Simulation summary

We ran GGA-PBEsol on GeSiCSn [Pmm2] and found that its computed Eg is 0.00 eV.
When Rb2PdF6 [P63mc] (at 300 K) is calculated with r2SCAN meta-GGA, the wavenumber below which modes carry 50% of the heat in a polycrystal with 100 nm grains is 42 cm-1 and the wavenumber below which modes carry 90% of the heat in a polycrystal with 100 nm grains is 73 cm-1.